{"formula": "Rb3Co2NiF9", "sg": "R-3m", "xc": "PBE+U", "remark": "another spin order may be lower", "net moment per formula unit [μB]": 8.00}
{"formula": "CuCo2FeO5", "sg": "Cmcm", "xc": "r²SCAN+U", "net moment per formula unit [μB]": 0.00}
{"formula": "UMn2Ge2", "sg": "I4/mmm", "xc": "HLE17", "remark": "doubtful; other calculations of this phase find no net moment", "net moment per formula unit [μB]": 3.66}
{"formula": "SrMoSiO6", "sg": "P2/c", "xc": "r2SCAN", "net moment per formula unit [μB]": 0.00}
{"formula": "V2MnPd6", "sg": "C2/m", "xc": "vdW-DF-C09", "remark": "doubtful; other calculations of this phase find no net moment", "net moment per formula unit [μB]": 2.65}
{"formula": "LaMg6Sn2", "sg": "P4/mmm", "xc": "r2SCAN", "net moment per formula unit [μB]": 0.00}
{"formula": "fluorite NpO2", "xc": "r²SCAN-L", "net moment per formula unit [μB]": 3.0}
{"formula": "HfTi2VO8", "sg": "P2", "xc": "PBEsol", "remark": "another spin order may be lower", "net moment per formula unit [μB]": 1.00}
{"formula": "Cu3Nb7O19", "sg": "P63/m", "xc": "r2SCAN", "net moment per formula unit [μB]": 0.00}
{"formula": "Ni2Co3", "sg": "R-3m", "xc": "PBEsol", "net moment per formula unit [μB]": 6.14}
{"formula": "Ca2YSe3", "sg": "P-3m1", "xc": "PBEsol", "net moment per formula unit [μB]": 0.00}
{"formula": "Fe2RhCo", "sg": "P4/mmm", "xc": "PBEsol", "net moment per formula unit [μB]": 8.56}
{"formula": "Ac2GaN3", "sg": "Cmcm", "xc": "r²SCAN+rVV10", "net moment per formula unit [μB]": 0.00}
{"formula": "VFeN2", "sg": "P-4m2", "xc": "r2SCAN", "remark": "another spin order may be lower", "net moment per formula unit [μB]": 3.07}
{"formula": "FeRhF6", "sg": "R-3", "xc": "r²SCAN+U", "net moment per formula unit [μB]": 5.00}
{"formula": "Mg2TeSe", "sg": "P-4m2", "xc": "r²SCAN+rVV10", "net moment per formula unit [μB]": 0.00}